First-principles data

Calculations on hydroxyl topaz (Al2SiO6H2) (Pnma) with r2SCAN+D4 yield a formation energy of -2.65 eV/atom.
Calculations on Tl3Ca3SeS2Cl3 (Cm) (+1% uniaxial strain along [100]) with r2SCAN+rVV10 yield a unit-cell parameter a of 7.130 Å, a lattice parameter b of 12.19 Å, a length of lattice vector c of 8.133 Å, a density of 4.828 g/cm³, a mean nearest-neighbor separation of 2.846 Å and a minimum first-shell distance around Se of 2.911 Å.
With hybrid DFT (HSE06), we obtain for Pt5Mg2Si (Pbam) a calculated E_g^SOC of 0.00 eV.
With DFT (r2SCAN), we obtain for NbLi5P3 (Imm2) a cell volume per atom of 17.1 A^3/atom.